VGaF3 (space group Pm-3m) by PBEsol+U -> total spin moment 0.00 μB per formula unit
Gd2MgFeO6 (space group R-3) by r2SCAN+U -> total spin moment 16.0 μB per formula unit
BaSr3Be4F16 (space group P1) by r²SCAN -> total spin moment 0.00 μB per formula unit
Y6Ga2Al (space group P-62m) by r²SCAN -> total spin moment 3.38 μB per formula unit